Computed values

formula  symmetry  functional  result
magnesium telluride  Pmmn, no. 59  r2SCAN+rVV10 shifted to the HSE06 gap  refractive index n (λ → ∞) 2.24; optical permittivity ε_opt 5.03; index of refraction n for 589 nm light 2.38; Δn (long-wavelength limit) 0.060; optical anisotropy Δn (589 nm) 0.073; Vd 12
Hg3BeSe4  I-42m, no. 121  r2SCAN+rVV10 shifted to the HSE06 gap  refractive index n (λ → ∞) 3.02; optical permittivity ε_opt 9.10; index of refraction n for 589 nm light 3.19; Δn (long-wavelength limit) 0.084; optical anisotropy Δn (589 nm) 0.034; photon energy at which the direct absorption coefficient reaches 1 μm⁻¹ 0.84 eV
Na6SbO5I  F-43m, no. 216  r2SCAN shifted to the HSE06 gap  refractive index n (λ → ∞) 1.69; optical permittivity ε_opt 2.86; index of refraction n for 589 nm light 1.74; Vd 16; photon energy at which the direct absorption coefficient reaches 1 μm⁻¹ 2.98 eV; calculated onset energy in excess of the band gap Eg 0.06 eV
MgCoSi2O6  Pbca  r2SCAN+U shifted to the HSE06 gap  refractive index n (λ → ∞) 1.69; optical permittivity ε_opt 2.85; index of refraction n for 589 nm light 1.70; Δn (long-wavelength limit) 0.012; optical anisotropy Δn (589 nm) 0.013; Vd 64
Cs3Ca2PaTe6  C2/m, no. 12  r2SCAN+rVV10 shifted to the HSE06 gap  refractive index n (λ → ∞) 2.34; optical permittivity ε_opt 5.49; index of refraction n for 589 nm light 2.60; Δn (long-wavelength limit) 0.062; optical anisotropy Δn (589 nm) 0.131; photon energy at which the direct absorption coefficient reaches 1 μm⁻¹ 2.47 eV
YSiF7  P2_1, no. 4  r2SCAN shifted to the HSE06 gap  refractive index n (λ → ∞) 1.43; optical permittivity ε_opt 2.04; index of refraction n for 589 nm light 1.43; Δn (long-wavelength limit) 0.015; optical anisotropy Δn (589 nm) 0.016; Vd 120
NaAlNb(PO4)3  R3c, no. 161  r2SCAN shifted to the HSE06 gap  refractive index n (λ → ∞) 1.72; optical permittivity ε_opt 2.95; index of refraction n for 589 nm light 1.75; Δn (long-wavelength limit) 0.005; optical anisotropy Δn (589 nm) 0.003; Vd 29
KLiSnSe2  C2/m  r2SCAN+rVV10 shifted to the HSE06 gap  refractive index n (λ → ∞) 2.41; optical permittivity ε_opt 5.82; index of refraction n for 589 nm light 2.71; Δn (long-wavelength limit) 0.310; optical anisotropy Δn (589 nm) 0.480; photon energy at which the direct absorption coefficient reaches 1 μm⁻¹ 2.00 eV
Sr2MnTaO6  C2/m, no. 12  r2SCAN+U shifted to the HSE06 gap  refractive index n (λ → ∞) 2.07; optical permittivity ε_opt 4.27; index of refraction n for 589 nm light 2.13; optical anisotropy Δn (589 nm) 0.160
Hg2O(NO3)  P21/c  r2SCAN+rVV10 shifted to the HSE06 gap  refractive index n (λ → ∞) 2.12; optical permittivity ε_opt 4.51; index of refraction n for 589 nm light 2.25; Δn (long-wavelength limit) 0.346; optical anisotropy Δn (589 nm) 0.437; photon energy at which the direct absorption coefficient reaches 1 μm⁻¹ 2.98 eV
RbAlBP2O8(OH)  P2_1/c, no. 14  r2SCAN shifted to the HSE06 gap  refractive index n (λ → ∞) 1.55; optical permittivity ε_opt 2.42; index of refraction n for 589 nm light 1.56; Δn (long-wavelength limit) 0.010; optical anisotropy Δn (589 nm) 0.010; Vd 95
strontium tellurate  P2/c, no. 13  r2SCAN shifted to the HSE06 gap  refractive index n (λ → ∞) 1.83; optical permittivity ε_opt 3.36; index of refraction n for 589 nm light 1.87; Δn (long-wavelength limit) 0.044; optical anisotropy Δn (589 nm) 0.051; Vd 34
BaDy2Se4  Pnma, no. 62  r2SCAN+rVV10 shifted to the HSE06 gap  refractive index n (λ → ∞) 2.49; optical permittivity ε_opt 6.21; index of refraction n for 589 nm light 2.67; Δn (long-wavelength limit) 0.058; optical anisotropy Δn (589 nm) 0.081; photon energy at which the direct absorption coefficient reaches 1 μm⁻¹ 2.88 eV
SrBON  P2_1/c, no. 14  r2SCAN shifted to the HSE06 gap  refractive index n (λ → ∞) 1.86; optical permittivity ε_opt 3.47; index of refraction n for 589 nm light 1.89; Δn (long-wavelength limit) 0.096; optical anisotropy Δn (589 nm) 0.104; Vd 40
KHfH2Cl8  P-1, no. 2  r2SCAN+rVV10 shifted to the HSE06 gap  refractive index n (λ → ∞) 1.80; optical permittivity ε_opt 3.23; index of refraction n for 589 nm light 2.10; Δn (long-wavelength limit) 0.318; optical anisotropy Δn (589 nm) 0.977; photon energy at which the direct absorption coefficient reaches 1 μm⁻¹ 2.00 eV
NaLaNiWO6  P2_1/m, no. 11  r2SCAN+U shifted to the HSE06 gap  refractive index n (λ → ∞) 2.14; optical permittivity ε_opt 4.57; index of refraction n for 589 nm light 2.20; Δn (long-wavelength limit) 0.064; optical anisotropy Δn (589 nm) 0.071; Vd 26
KEu(CO3)2  C2/c  r2SCAN shifted to the HSE06 gap  refractive index n (λ → ∞) 1.73; optical permittivity ε_opt 2.98; index of refraction n for 589 nm light 1.83; Δn (long-wavelength limit) 0.224; optical anisotropy Δn (589 nm) 0.347; photon energy at which the direct absorption coefficient reaches 1 μm⁻¹ 2.73 eV
FrY(SeO4)2  P-3, no. 147  r2SCAN shifted to the HSE06 gap  refractive index n (λ → ∞) 1.62; optical permittivity ε_opt 2.61; index of refraction n for 589 nm light 1.63; Δn (long-wavelength limit) 0.017; optical anisotropy Δn (589 nm) 0.017; Vd 56
Ba5Pu2O12  P-1  r2SCAN shifted to the HSE06 gap  refractive index n (λ → ∞) 2.03; optical permittivity ε_opt 4.12; index of refraction n for 589 nm light 2.11; Δn (long-wavelength limit) 0.039; optical anisotropy Δn (589 nm) 0.044; Vd 15
NaSr2IrO6  P2_1/c, no. 14  r2SCAN shifted to the HSE06 gap  refractive index n (λ → ∞) 3.26; optical permittivity ε_opt 10.7; index of refraction n for 589 nm light 2.14; Δn (long-wavelength limit) 0.932; optical anisotropy Δn (589 nm) 1.376; photon energy at which the direct absorption coefficient reaches 1 μm⁻¹ 1.28 eV
PbSnPoSe  R3m, no. 160  r2SCAN+rVV10 shifted to the HSE06 gap  refractive index n (λ → ∞) 5.68; optical permittivity ε_opt 32.2; index of refraction n for 589 nm light 5.80; Δn (long-wavelength limit) 0.126; optical anisotropy Δn (589 nm) 0.477; photon energy at which the direct absorption coefficient reaches 1 μm⁻¹ 0.44 eV
BiAsN  Cm, no. 8  r2SCAN shifted to the HSE06 gap with spin–orbit coupling  refractive index n (λ → ∞) 3.55; optical permittivity ε_opt 12.6; index of refraction n for 589 nm light 3.90; Δn (long-wavelength limit) 1.019; optical anisotropy Δn (589 nm) 1.237; photon energy at which the direct absorption coefficient reaches 1 μm⁻¹ 0.73 eV
Ga27As26N  P1, no. 1  r2SCAN shifted to the HSE06 gap  refractive index n (λ → ∞) 3.29; optical permittivity ε_opt 10.8; index of refraction n for 589 nm light 3.71; Δn (long-wavelength limit) 0.005; optical anisotropy Δn (589 nm) 0.106; photon energy at which the direct absorption coefficient reaches 1 μm⁻¹ 1.14 eV
Pu3O8  Cmcm, no. 63  r2SCAN shifted to the HSE06 gap  refractive index n (λ → ∞) 2.69; optical permittivity ε_opt 7.24; index of refraction n for 589 nm light 3.05; Δn (long-wavelength limit) 0.726; optical anisotropy Δn (589 nm) 1.582; photon energy at which the direct absorption coefficient reaches 1 μm⁻¹ 1.52 eV
CaCdBr4  C2/m, no. 12  r2SCAN+rVV10 shifted to the HSE06 gap  refractive index n (λ → ∞) 1.89; optical permittivity ε_opt 3.55; index of refraction n for 589 nm light 1.93; Δn (long-wavelength limit) 0.033; optical anisotropy Δn (589 nm) 0.036; Vd 28
Pb2Cu(AsO4)2  C2/m, no. 12  r2SCAN shifted to the HSE06 gap  refractive index n (λ → ∞) 1.87; optical permittivity ε_opt 3.50; index of refraction n for 589 nm light 1.91; Δn (long-wavelength limit) 0.057; optical anisotropy Δn (589 nm) 0.077; Vd 32
K3LaSm2S6  C2/m, no. 12  r2SCAN+rVV10 shifted to the HSE06 gap  refractive index n (λ → ∞) 2.16; optical permittivity ε_opt 4.66; index of refraction n for 589 nm light 2.26; Δn (long-wavelength limit) 0.115; optical anisotropy Δn (589 nm) 0.144; Vd 14
ammonium metaarsenite  P2_1/c, no. 14  r2SCAN+rVV10 shifted to the HSE06 gap  refractive index n (λ → ∞) 1.78; optical permittivity ε_opt 3.16; index of refraction n for 589 nm light 1.81; Δn (long-wavelength limit) 0.107; optical anisotropy Δn (589 nm) 0.120; Vd 33
LiBa3NbO6  R-3c, no. 167  r2SCAN shifted to the HSE06 gap  refractive index n (λ → ∞) 1.99; optical permittivity ε_opt 3.98; index of refraction n for 589 nm light 2.04; Δn (long-wavelength limit) 0.001; optical anisotropy Δn (589 nm) 0.002; Vd 30
CsK2CdCl5  Immm  r2SCAN+rVV10 shifted to the HSE06 gap  refractive index n (λ → ∞) 1.64; optical permittivity ε_opt 2.70; index of refraction n for 589 nm light 1.66; Δn (long-wavelength limit) 0.014; optical anisotropy Δn (589 nm) 0.015; Vd 43
K3Ca2HgF9  P-3m1, no. 164  r2SCAN shifted to the HSE06 gap  refractive index n (λ → ∞) 1.44; optical permittivity ε_opt 2.08; index of refraction n for 589 nm light 1.45; Δn (long-wavelength limit) 0.001; optical anisotropy Δn (589 nm) 0.001; Vd 73
Ni(H2PO2)2·6H2O  C2/c, no. 15  r2SCAN+rVV10 shifted to the HSE06 gap  refractive index n (λ → ∞) 1.51; optical permittivity ε_opt 2.28; index of refraction n for 589 nm light 1.52; Δn (long-wavelength limit) 0.003; optical anisotropy Δn (589 nm) 0.003; Vd 86